First-principles data

SrZn₂PtGe (No. 107) by LDA => unit-cell volume 189.4 Å³, number of formula units Z 2
Y₃CoSi₃ (No. 12) by r2SCAN => unit cell volume 552.4 Å³, number of atoms in the cell 28, volume per atom 19.73 Å³
BiSb₃Te₄S₂ (No. 6) by r²SCAN+D3(BJ) => unit cell volume 303.8 Å³, number of atoms in the cell 10
GaAl₂P₂As (No. 156) by PBEsol => cell volume 126.9 Å³, number of formula units Z 1
Hf₂Si₃Ge₅ (No. 119) by PET-MAD-S 1.6 (machine-learned potential) => conventional cell volume 483.8 Å³, number of formula units Z 2
Hf₂Rh₂Au (No. 127) by PET-OMat-S (machine-learned potential) => cell volume V (10 atoms) 179.1 Å³
TiGa₃Si₂ (No. 51) by r2SCAN => cell volume 1229 Å³, number of atoms in the cell 72
RbMoS2 (R-3m) by r2SCAN => cell volume V (hexagonal axes) 272.5 Å³, number of formula units Z 3
Pb2ZrTiO6 (P4mm) by PBEsol => conventional cell volume (10 atoms) 134.2 Å³, volume per atom 13.42 Å³
rhombohedral PbZrO₃ (No. 160) by r²SCAN+rVV10 => volume of the conventional unit cell (hexagonal axes) 219.0 Å³, number of formula units Z 3
WMoSi₂ (No. 187) by BEEF-vdW => volume of the conventional unit cell 59.92 Å³, number of formula units Z 1
VHf₂NbC₄ (No. 65) by r2SCAN => unit cell volume 180.9 Å³, number of atoms in the cell 16, volume per atom 11.31 Å³
TiWSi2 (Pmm2) by PBE => unit-cell volume 59.27 Å³, number of atoms in the cell 4
CsNaNpF6 (P-31c) by r2SCAN => volume of the conventional unit cell 402.5 Å³, number of atoms in the cell 18
SrGa₄Se₇ (No. 7) by r²SCAN+rVV10 => cell volume 630.0 Å³, number of atoms in the cell 24
PbZrO₄ (No. 13) by r2SCAN => cell volume 157.7 Å³, number of atoms in the cell 12, volume per atom 13.14 Å³
Mg₄MnSe₂Te₃ (No. 44) by HSE06 (remark: not the ground state) => unit-cell volume (20 atoms) 608.6 Å³
PtSbF₈ (No. 2) by r2SCAN => conventional cell volume 147.5 Å³, number of atoms in the cell 10, volume per atom 14.75 Å³
IrNi₃Si₂ (No. 187) by r2SCAN => unit cell volume (Z = 1) 70.35 Å³
Cr₆O (No. 162) by LDA => volume of the conventional unit cell (Z = 1) 72.29 Å³, volume per atom 10.33 Å³
ZnIn₂Se₄ (No. 160) by HSE06+D3 => conventional cell volume (hexagonal axes) 551.2 Å³, number of atoms in the cell 21
BaFeNiAs₂ (No. 129) by r2SCAN => volume of the conventional unit cell 208.6 Å³, number of atoms in the cell 10, volume per atom 20.86 Å³
Zn₂Sc₃AlO₈ (No. 166) by rigid-ion Morse (force field) => volume of the conventional unit cell (hexagonal axes, 42 atoms) 473.4 Å³
TlCuO (No. 11) by r2SCAN => cell volume 229.9 Å³, number of atoms in the cell 12